First-principles data

At the r²SCAN level, Au2CaBaAs2 (No. 58) shows a bulk modulus of 61 GPa.